Simulation summary

At the r2SCAN meta-GGA level, Mn2 Rb1 S4 (P2/m) shows a total magnetic moment per atom of 0.04 μ_B/atom.
At the r2SCAN meta-GGA level, Li7CN2 (P4/mmm) (remark: the magnetic order is undecided) shows a total magnetic moment per atom of 0.07 μ_B/atom.
According to r2SCAN+U, double perovskite Ca2FeTaO6 has a total magnetic moment per atom of 0.00 μ_B/atom.
According to r2SCAN meta-GGA, Na2Bi (Immm) has a total magnetic moment per atom of 0.00 μ_B/atom.
According to HSEsol, fluorite-type LaH2 (Fm-3m) has a total magnetic moment per atom of 0.00 μ_B/atom.
At the rSCAN level, Cd1 Fe1 Pt6 (P4/mmm) shows a total magnetic moment per atom of 0.59 μ_B/atom.
According to HSE06 hybrid DFT, Fe6 In1 Sb1 (P4/mmm) (+3.6% isotropic strain within the (001) plane) has a total magnetic moment per atom of 2.22 μ_B/atom.
At the r2SCAN meta-GGA level, Ru5Cu2Ni (R-3m) shows a total magnetic moment per atom of 0.26 μ_B/atom.
According to r2SCAN meta-GGA, B8 Pd15 Rh1 (Cm) has a total magnetic moment per atom of 0.00 μ_B/atom.
At the r2SCAN meta-GGA level, Fe6 Ga1 Si1 (P4/mmm) shows a total magnetic moment per atom of 1.82 μ_B/atom.
According to r2SCAN meta-GGA, NbNiGe (Pnma) has a total magnetic moment per atom of 0.00 μ_B/atom.
At the r2SCAN meta-GGA level, CaCrMnP2 (I-4m2) shows a total magnetic moment per atom of 0.00 μ_B/atom.
According to r2SCAN+rVV10, Bi1 Sc1 Te3 (R3m) has a total magnetic moment per atom of 0.00 μ_B/atom.
According to r2SCAN meta-GGA, F6 H2 Na1 Pu1 (P2_1/c) has a total magnetic moment per atom of 0.00 μ_B/atom.
At the optB88-vdW level, Ge1 Ni1 Si1 (F-43m) (constrained to the NiAlGe lattice) shows a total magnetic moment per atom of 0.00 μ_B/atom.
At the r2SCAN+U+rVV10 level, I3 Mn1 Na1 (P2_1/m) shows a total magnetic moment per atom of 0.00 μ_B/atom.
At the r2SCAN meta-GGA level, Cd2 Pt3 (P4/m) shows a total magnetic moment per atom of 0.00 μ_B/atom.
At the HSE06+D3 level, Bi4Te (P-3m1) shows a total magnetic moment per atom of 0.00 μ_B/atom.
According to r2SCAN meta-GGA, cubic Sr2FeMoO6 has a total magnetic moment per atom of 0.40 μ_B/atom. In experiments on Sr2FeMoO6 (double perovskite, I4/m), the saturation moment per atom is 0.3 μB (approximate, low temperature).
According to r2SCAN+rVV10, Ag3 Ga2 P3 (P6_3) has a total magnetic moment per atom of 0.00 μ_B/atom.
At the DFT (PBEsol) level, Au1 N1 Ti1 Zr2 (P4/mmm) shows a total magnetic moment per atom of 0.13 μ_B/atom.
According to r2SCAN+U, O6 V2 Zr1 (Pca2_1) (remark: the magnetic order is undecided) has a total magnetic moment per atom of 0.22 μ_B/atom.
According to HSE06 hybrid DFT, Al3 Mn2 Ni1 (P4/mmm) has a total magnetic moment per atom of 1.25 μ_B/atom.
At the LDA+SOC level, MnPbAl2 (I4/mmm) (on the lattice of MnGaAl2) shows a total magnetic moment per atom of 0.43 μ_B/atom.
At the r2SCAN+D4 level, F2 Ge1 (P2_12_12_1) shows a total magnetic moment per atom of 0.00 μ_B/atom.
According to DFT (PBEsol), O1 Sm1 Sn1 (P4/nmm) (constrained to the LuSnO lattice) has a total magnetic moment per atom of 1.72 μ_B/atom.
According to r2SCAN meta-GGA, In3 Ni2 (P-3m1) has a total magnetic moment per atom of 0.00 μ_B/atom.
At the r2SCAN meta-GGA level, O1 Sc4 Zr1 (R-3m) shows a total magnetic moment per atom of 0.00 μ_B/atom.
At the r2SCAN meta-GGA level, Na2NiCoO4 (P2/c) shows a total magnetic moment per atom of 0.00 μ_B/atom.
At the r2SCAN meta-GGA level, Li2RhGe (F-43m) shows a total magnetic moment per atom of 0.00 μ_B/atom.
At the r2SCAN meta-GGA level, Mn3 Ru1 Sc2 (P6_3/mmc) shows a total magnetic moment per atom of 0.00 μ_B/atom.
At the r2SCAN meta-GGA level, ScMg2Ni9 (R-3m) shows a total magnetic moment per atom of 0.27 μ_B/atom.